- triclinic C6H10O3 (No. 2): r²SCAN+rVV10 shifted to the HSE06 gap n (λ = 589 nm, E at 5° to a) 1.55, index of refraction at 32° to the b-axis for a wavelength of 589 nm 1.66, RI at 589 nm (48° from the c axis) 1.98
- hydroxylborite (Mg3BO6H3): r²SCAN shifted to the HSE06 gap refractive index for 589 nm light polarised normal to the c axis 1.61, refractive index n in the crystallographic c direction at λ = 589 nm 1.58
- monoclinic cesium rubidium lanthanum bromide (Cs2RbLaBr6) (No. 14): r²SCAN+rVV10 shifted to the HSE06 gap n (λ = 589 nm, E at 20° to a) 1.69, RI at 589 nm (53° from the c axis) 1.69, index of refraction along b at a wavelength of 589 nm 1.70
- Y2CSe (R3m): r²SCAN shifted to the HSE06 gap refractive index for 589 nm light polarised normal to the c axis 3.13, refractive index n in the crystallographic c direction at λ = 589 nm 3.66
- monoclinic C18H18O2S2 (No. 14): r²SCAN+rVV10 shifted to the HSE06 gap index of refraction along a at a wavelength of 589 nm 1.83, index of refraction along b at a wavelength of 589 nm 1.83, n(589 nm, E ⊥ ab) 1.95
- tetragonal radium zinc phosphide (RaZn2P2) (No. 139): r²SCAN shifted to the HSE06 gap refractive index for 589 nm light polarised normal to the c axis 3.40, refractive index n in the crystallographic c direction at λ = 589 nm 3.47
- monoclinic AcLiTeO5 (No. 15): r²SCAN shifted to the HSE06 gap RI at 589 nm (20° from the c axis) 1.86, index of refraction along b at a wavelength of 589 nm 1.90, n (λ = 589 nm, E at 37° to a) 1.92
- AgFe2I2Br6 (P-1): r²SCAN+U+rVV10 shifted to the HSE06 gap RI at 589 nm (38° from the c axis) 2.05, n (λ = 589 nm, E at 38° to a) 2.24, index of refraction at 47° to the b-axis for a wavelength of 589 nm 2.63
- monoclinic praseodymium samarium bromide (PrSmBr5) (No. 11): r²SCAN+rVV10 shifted to the HSE06 gap index of refraction along a at a wavelength of 589 nm 1.89, refractive index n in the crystallographic c direction at λ = 589 nm 2.20, index of refraction along b at a wavelength of 589 nm 2.55
- orthorhombic Be4H7F (No. 31): r²SCAN shifted to the HSE06 gap index of refraction along a at a wavelength of 589 nm 1.64, index of refraction along b at a wavelength of 589 nm 1.62, refractive index n in the crystallographic c direction at λ = 589 nm 1.64
- monoclinic Sn3F8 (tritin octafluoride) (No. 14): r²SCAN+rVV10 shifted to the HSE06 gap n(589 nm) nearly ⊥ bc 1.73, index of refraction along b at a wavelength of 589 nm 1.77, RI at 589 nm (3° from the c axis) 1.78
- orthorhombic silver nickel fluoride (AgNiF3) (No. 63): r²SCAN+U shifted to the HSE06 gap index of refraction along a at a wavelength of 589 nm 1.72, index of refraction along b at a wavelength of 589 nm 1.69, refractive index n in the crystallographic c direction at λ = 589 nm 1.68
- monoclinic lithium copper neptunium selenide (Li2Cu2NpSe4) (No. 12): r²SCAN shifted to the HSE06 gap refractive index at 589 nm nearly normal to the ab plane 2.95, index of refraction along b at a wavelength of 589 nm 3.17, n (λ = 589 nm, E at 4° to a) 3.79
- monoclinic LaMoO4Cl (lanthanum chloromolybdate) (No. 14): r²SCAN shifted to the HSE06 gap refractive index n in the crystallographic c direction at λ = 589 nm 2.12, index of refraction along b at a wavelength of 589 nm 2.14, index of refraction along a at a wavelength of 589 nm 2.16
- hexagonal AgNd3SiS7 (No. 173): r²SCAN shifted to the HSE06 gap refractive index for 589 nm light polarised normal to the c axis 2.73, refractive index n in the crystallographic c direction at λ = 589 nm 2.67
- manganocolumbite (manganese niobate): r²SCAN+U shifted to the HSE06 gap index of refraction along a at a wavelength of 589 nm 2.40, index of refraction along b at a wavelength of 589 nm 2.27, refractive index n in the crystallographic c direction at λ = 589 nm 2.37
- monoclinic CrSnP2O8 (No. 11): r²SCAN+U shifted to the HSE06 gap RI at 589 nm (30° from the c axis) 1.74, n (λ = 589 nm, E at 28° to a) 1.79, index of refraction along b at a wavelength of 589 nm 1.82
- CsUH2Br8 (P-1): r²SCAN+rVV10 shifted to the HSE06 gap n (λ = 589 nm, E at 34° to a) 1.91, index of refraction at 31° to the b-axis for a wavelength of 589 nm 1.93, RI at 589 nm (36° from the c axis) 2.00
- Pb3(SeO3)2Cl2 (C2/c): r²SCAN shifted to the HSE06 gap with spin–orbit coupling RI at 589 nm (32° from the c axis) 2.10, index of refraction along b at a wavelength of 589 nm 2.21, n (λ = 589 nm, E at 37° to a) 2.27
- rhombohedral Na8CmSi6O18 (No. 166): r²SCAN shifted to the HSE06 gap refractive index for 589 nm light polarised normal to the c axis 2.35, refractive index n in the crystallographic c direction at λ = 589 nm 1.79
- RbMgAsCl6 (P312): r²SCAN+rVV10 shifted to the HSE06 gap refractive index for 589 nm light polarised normal to the c axis 1.93, refractive index n in the crystallographic c direction at λ = 589 nm 1.89
- monoclinic ytterbium tin iodide (YbSnI4) (No. 10): r²SCAN shifted to the HSE06 gap with spin–orbit coupling refractive index at 589 nm normal to the bc plane 2.30, index of refraction along b at a wavelength of 589 nm 2.89, refractive index n in the crystallographic c direction at λ = 589 nm 2.91
- monoclinic lithium calcium neptunium selenide (Li2CaNpSe4) (No. 10): r²SCAN shifted to the HSE06 gap n (λ = 589 nm, E at 50° to a) 2.61, index of refraction along b at a wavelength of 589 nm 2.80, RI at 589 nm (31° from the c axis) 2.83
- MgCdSeS (P3m1): r²SCAN+rVV10 shifted to the HSE06 gap refractive index for 589 nm light polarised normal to the c axis 2.28, refractive index n in the crystallographic c direction at λ = 589 nm 2.31
- hexagonal La4NS3Cl3 (No. 186): r²SCAN shifted to the HSE06 gap refractive index for 589 nm light polarised normal to the c axis 2.34, refractive index n in the crystallographic c direction at λ = 589 nm 2.38
- monoclinic sodium lead lanthanum chloride (NaPb2LaCl8) (No. 10): r²SCAN+rVV10 shifted to the HSE06 gap RI at 589 nm (29° from the c axis) 1.89, n (λ = 589 nm, E at 29° to a) 1.91, index of refraction along b at a wavelength of 589 nm 1.94
- orthorhombic sodium vanadium oxide (NaV2O5) (No. 31): r²SCAN+U shifted to the HSE06 gap index of refraction along a at a wavelength of 589 nm 2.15, index of refraction along b at a wavelength of 589 nm 2.19, refractive index n in the crystallographic c direction at λ = 589 nm 4.60
- monoclinic URb2I4Br2 (No. 12): r²SCAN+U shifted to the HSE06 gap RI at 589 nm (46° from the c axis) 1.92, n (λ = 589 nm, E at 38° to a) 1.98, index of refraction along b at a wavelength of 589 nm 2.01
- rhombohedral nickel iron protactinium oxide (Ni2FePaO6) (No. 146): r²SCAN+U shifted to the HSE06 gap refractive index for 589 nm light polarised normal to the c axis 2.30, refractive index n in the crystallographic c direction at λ = 589 nm 2.29
- orthorhombic Sb2Te2S (No. 62): r²SCAN+rVV10 shifted to the HSE06 gap index of refraction along a at a wavelength of 589 nm 5.48, index of refraction along b at a wavelength of 589 nm 2.12, refractive index n in the crystallographic c direction at λ = 589 nm 4.82
- monoclinic KCs2BP2 (No. 12): r²SCAN+rVV10 shifted to the HSE06 gap index of refraction along b at a wavelength of 589 nm 2.08, refractive index at 589 nm nearly normal to the ab plane 2.44, n (λ = 589 nm, E at 10° to a) 2.53
- monoclinic TiGeSe6 (No. 12): r²SCAN+rVV10 shifted to the HSE06 gap index of refraction along a at a wavelength of 589 nm 3.43, index of refraction along b at a wavelength of 589 nm 4.75, n(589 nm, E ⊥ ab) 4.70